According to r²SCAN, BaLa2ZnO5 (I4/mcm) has a highest phonon frequency of 649 cm-1, a highest longitudinal phonon frequency at gamma of 626 cm-1, a mean phonon frequency of 245 cm-1, a Debye temperature of the mean phonon frequency of 470 K, a widest phonon gap of 52 cm-1 and a zero point energy of 45.6 meV/atom. At the r²SCAN+U level, Ba₃F₂Mn₂O₁₄V₄ (C2/m, No. 12) shows a highest phonon frequency of 955 cm-1, a highest longitudinal phonon frequency at gamma of 955 cm-1, a mean phonon frequency of 349 cm-1, a Debye temperature of the mean phonon frequency of 669 K, a widest phonon gap of 207 cm-1 and a zero point energy of 64.9 meV/atom. At the r²SCAN level, BiNbO₆Ti (P1, No. 1) shows a highest phonon frequency of 855 cm-1, a highest longitudinal phonon frequency at gamma of 855 cm-1, a mean phonon frequency of 348 cm-1, a Debye temperature of the mean phonon frequency of 667 K, a widest phonon gap of 9 cm-1 and a zero point energy of 64.7 meV/atom. According to r²SCAN, Ba₃ZnB₅O₁₀(PO₄) (BZBP) (Pmn2₁, No. 31) has a highest phonon frequency of 1462 cm-1, a highest longitudinal phonon frequency at gamma of 1462 cm-1, a mean phonon frequency of 540 cm-1, a Debye temperature of the mean phonon frequency of 1035 K, a widest phonon gap of 82 cm-1 and a zero point energy of 100.4 meV/atom.